DFT results

rhombohedral Sb, -0.5% uniaxial strain along [1-100]
functional: DFT (PBEsol)
mean lateral strain ε_lat: 0.173 %

α-quartz SiO2, +3.6% uniaxial strain along [0001]
functional: DFT (PBEsol)
remark: doubtful
mean lateral strain ε_lat: -0.101 %

GaN, -1% uniaxial strain along [1-100]
functional: DFT (PBE)
mean lateral strain ε_lat: 0.235 %

delafossite CuGaO2 (R-3m, no. 166), +1.2% uniaxial strain along [0001]
functional: DFT (PBEsol)
mean lateral strain ε_lat: -0.370 %

Al3BN2P2 (P-4m2, no. 115), +2.4% uniaxial strain along [001]
functional: r2SCAN meta-GGA
mean lateral strain ε_lat: -0.738 %